| crystal | space group | method | result |
|---|---|---|---|
| LaPd2Zn | R-3m | r2SCAN | Zn 3d PDOS per atom integrated over occupied states 10; Zn 3d-band center vs. EF (occupied states) -7.28 eV |
| La3PtAg | P-1 | r2SCAN | La 5d PDOS per atom integrated over occupied states 2.2; La 5d-band center vs. EF (occupied states) -1.71 eV; La 4f PDOS per atom integrated over occupied states 0.1; La 4f-band center vs. EF (occupied states) -1.89 eV; Pt 5d PDOS per atom integrated over occupied states 8.8; Pt 5d-band center vs. EF (occupied states) -3.76 eV |
| Sc2Fe2Si2C | C2/m | r2SCAN | C 2p PDOS per atom integrated over occupied states 3.3; C 2p-band center vs. EF (occupied states) -4.24 eV |
| FePtSbO6 | P-31c | r²SCAN+U | Sb 5p PDOS per atom integrated over occupied states 1.0; barycentre of the filled part of the Sb 5p band referenced to the valence band edge Ev -5.68 eV; O 2p PDOS per atom integrated over occupied states 5.0; barycentre of the filled part of the O 2p band referenced to the valence band edge Ev -3.65 eV |
| Na6Pb3P4S16 | R3m | r2SCAN | Pb 6s PDOS per atom integrated over occupied states 1.9; barycentre of the filled part of the Pb 6s band referenced to the valence band edge Ev -6.66 eV; Pb 6p PDOS per atom integrated over occupied states 1.5; P 3p PDOS per atom integrated over occupied states 2.8; S 3p PDOS per atom integrated over occupied states 4.7; barycentre of the filled part of the S 3p band referenced to the valence band edge Ev -2.10 eV |
| Ca2Pt4AlGe3 | P-4m2 | r2SCAN | Ge 4p PDOS per atom integrated over occupied states 3.1; Ge 4p-band center vs. EF (occupied states) -3.97 eV |
| La6Ga2Bi | Immm | r2SCAN | La 5d PDOS per atom integrated over occupied states 2.1; La 5d-band center vs. EF (occupied states) -1.19 eV; La 4f PDOS per atom integrated over occupied states 0.1; La 4f-band center vs. EF (occupied states) -0.86 eV; Ga 4s PDOS per atom integrated over occupied states 1.1; Ga 4s-band center vs. EF (occupied states) -5.77 eV |
| PdRhTe3 | Cmc21 | r2SCAN | Pd 4d PDOS per atom integrated over occupied states 9.3; Pd 4d-band center vs. EF (occupied states) -3.26 eV; Rh 4d PDOS per atom integrated over occupied states 8.3; Rh 4d-band center vs. EF (occupied states) -3.09 eV; Te 5s PDOS per atom integrated over occupied states 1.8; Te 5s-band center vs. EF (occupied states) -12.16 eV |
| K2Mn3(HPO3)4 | R-3m | r²SCAN+U | P 3p PDOS per atom integrated over occupied states 1.5; barycentre of the filled part of the P 3p band referenced to the valence band edge Ev -6.21 eV; O 2p PDOS per atom integrated over occupied states 5.1; barycentre of the filled part of the O 2p band referenced to the valence band edge Ev -3.72 eV |
| Mg5PdAg2 | Pbam | r2SCAN | Pd 4d PDOS per atom integrated over occupied states 9.7; Pd 4d-band center vs. EF (occupied states) -3.20 eV; Ag 4d PDOS per atom integrated over occupied states 9.9; Ag 4d-band center vs. EF (occupied states) -5.45 eV |
| Cr3Si-type V3As | - | r2SCAN | V 3d PDOS per atom integrated over occupied states 4.1; V 3d-band center vs. EF (occupied states) -1.63 eV; As 4s PDOS per atom integrated over occupied states 1.5; As 4s-band center vs. EF (occupied states) -12.57 eV; As 4p PDOS per atom integrated over occupied states 3.8; As 4p-band center vs. EF (occupied states) -4.96 eV |
| Ni2B | Pnma | r2SCAN | Ni 3d PDOS per atom integrated over occupied states 8.8; Ni 3d-band center vs. EF (occupied states) -2.33 eV; B 2p PDOS per atom integrated over occupied states 2.7; B 2p-band center vs. EF (occupied states) -4.67 eV |
| Cu9Ga2Al | P4/mmm | r2SCAN | Al 3p PDOS per atom integrated over occupied states 2.7; Al 3p-band center vs. EF (occupied states) -4.17 eV |
| Pb2CdO2IBr | Cm | r²SCAN+rVV10 | Pb 6s PDOS per atom integrated over occupied states 1.8; barycentre of the filled part of the Pb 6s band referenced to the valence band edge Ev -6.07 eV; Pb 6p PDOS per atom integrated over occupied states 1.1; barycentre of the filled part of the Pb 6p band referenced to the valence band edge Ev -2.70 eV; Cd 4d PDOS per atom integrated over occupied states 9.9; barycentre of the filled part of the Cd 4d band referenced to the valence band edge Ev -7.56 eV |
| Tl2TiCl5F | I4mm | r²SCAN+rVV10 | Cl 3p PDOS per atom integrated over occupied states 5.4; barycentre of the filled part of the Cl 3p band referenced to the valence band edge Ev -1.84 eV; F 2p PDOS per atom integrated over occupied states 5.5; barycentre of the filled part of the F 2p band referenced to the valence band edge Ev -4.09 eV |
| Ag2PbCdF6 | P21/c | r2SCAN | Cd 4d PDOS per atom integrated over occupied states 9.9; barycentre of the filled part of the Cd 4d band referenced to the valence band edge Ev -6.29 eV; F 2p PDOS per atom integrated over occupied states 5.7; barycentre of the filled part of the F 2p band referenced to the valence band edge Ev -3.47 eV |
| C12H13NO6 | P-1 | r²SCAN+rVV10 | C 2p PDOS per atom integrated over occupied states 2.5; barycentre of the filled part of the C 2p band referenced to the valence band edge Ev -5.57 eV; H 1s PDOS per atom integrated over occupied states 0.6; barycentre of the filled part of the H 1s band referenced to the valence band edge Ev -6.30 eV; O 2p PDOS per atom integrated over occupied states 4.6; barycentre of the filled part of the O 2p band referenced to the valence band edge Ev -4.64 eV |
| TiTaCu2Si4 | P4mm | r2SCAN | Ti 3d PDOS per atom integrated over occupied states 3.2; Ti 3d-band center vs. EF (occupied states) -2.04 eV; Ta 5d PDOS per atom integrated over occupied states 4.4; Ta 5d-band center vs. EF (occupied states) -2.98 eV; Cu 3d PDOS per atom integrated over occupied states 9.7; Cu 3d-band center vs. EF (occupied states) -3.87 eV |
| Tl2CdCl2F2 | I4/mmm | r2SCAN | Tl 6s PDOS per atom integrated over occupied states 1.9; barycentre of the filled part of the Tl 6s band referenced to the valence band edge Ev -2.80 eV; Tl 6p PDOS per atom integrated over occupied states 0.5; barycentre of the filled part of the Tl 6p band referenced to the valence band edge Ev -2.56 eV; Cd 4d PDOS per atom integrated over occupied states 10; barycentre of the filled part of the Cd 4d band referenced to the valence band edge Ev -6.68 eV |
| K3MnCrO8 | R3m | r2SCAN | O 2p PDOS per atom integrated over occupied states 4.7; barycentre of the filled part of the O 2p band referenced to the valence band edge Ev -2.42 eV |
| Hf4InC2S | P-6m2 | r2SCAN | Hf 5d PDOS per atom integrated over occupied states 2.9; Hf 5d-band center vs. EF (occupied states) -3.47 eV; In 5s PDOS per atom integrated over occupied states 1.1; In 5s-band center vs. EF (occupied states) -5.46 eV; In 5p PDOS per atom integrated over occupied states 2.2; In 5p-band center vs. EF (occupied states) -2.56 eV |
| Ce3PbSn6 | Cmmm | r2SCAN | Ce 5d PDOS per atom integrated over occupied states 2.3; Ce 5d-band center vs. EF (occupied states) -2.44 eV; Ce 4f PDOS per atom integrated over occupied states 1.2; Ce 4f-band center vs. EF (occupied states) -0.44 eV; Pb 6s PDOS per atom integrated over occupied states 1.6; Pb 6s-band center vs. EF (occupied states) -8.53 eV |
| YScPdAu | Amm2 | r2SCAN | Au 5d PDOS per atom integrated over occupied states 9.5; Au 5d-band center vs. EF (occupied states) -5.48 eV |
| CaBi2O4 | Cm | r2SCAN | Bi 6s PDOS per atom integrated over occupied states 1.7; barycentre of the filled part of the Bi 6s band referenced to the valence band edge Ev -8.90 eV; Bi 6p PDOS per atom integrated over occupied states 1.4; barycentre of the filled part of the Bi 6p band referenced to the valence band edge Ev -4.18 eV; O 2p PDOS per atom integrated over occupied states 5.1; barycentre of the filled part of the O 2p band referenced to the valence band edge Ev -3.00 eV |